First-principles data

K3NbO3S [P21/m]
functional: r2SCAN meta-GGA
theoretical min. direct gap: 4.07 eV

KLi2ScI6 [R3, No. 146]
functional: r2SCAN+rVV10
Bader partial charge averaged over K sites: 0.82 e
Bader partial charge averaged over Li sites: 0.91 e
Bader partial charge averaged over Sc sites: 1.83 e
Bader partial charge averaged over I sites: -0.74 e

Mg8Ag2Au [C2/m, No. 12]
functional: r2SCAN meta-GGA
compression modulus: 52 GPa

Cs3WF6 [P4/mnc, No. 128]
functional: r2SCAN+U
absolute local spin moment on W including SOC: 1.50 μ_B
net μ_spin (SOC): 2.96 μB per formula unit